DFT results

[r²SCAN shifted to the HSE06 gap] Lu2Ti2O7 (P21): n_c(589 nm) = 2.19, refractive index n at 589 nm for polarisation normal to (100) = 2.22, RI at 589 nm (along b) = 2.26
[r²SCAN] Ba2Ir3PtSb4 (P-4m2): L* (CIELAB colour) = 71, color coordinate a* = -1, CIE b* = 7, C* (CIELAB color) = 7
[r²SCAN] ordered PbMgS1.5Se0.5 (R3m): directionally averaged hole effective mass (harmonic mean) = 0.332 m₀
[PBEsol] VNbRh6 (P4/mmm): enthalpy of formation = -0.46 eV/atom
[r²SCAN] GdBi4O8 (Cm): mean Bader atomic volume of gadolinium = 14.9 Å3, mean Bader atomic volume of bismuth = 19.4 Å3, mean Bader atomic volume of oxygen = 15.0 Å3
[r²SCAN] Mg3Rh3Ga2B (P-62m): principal EFG component V_zz at the Ga site = 11.8 ×10²¹ V/m², EFG asymmetry (Ga) = 0.00, magnitude of C_Q(Ga) = 48.9 MHz, Ga NQR frequency ν_NQR (highest line) = 24.4 MHz, principal EFG component V_zz at the B site = -0.52 ×10²¹ V/m², EFG asymmetry (B) = 0.00
[HSE06] BiScO4 (P2/c), (001) surface, ending in half a plane of O over half a plane of O and BiSc, from the bulk band edges: surface IP = 8.34 eV
[r²SCAN+rVV10 with HSE06 band edges] ordered ZnTe0.5Se0.5 (I-42d), Te antisite on the Se site (Te_Se), in the growth that favours it most: energy of defect formation with the Fermi level at the gap centre = 0.08 eV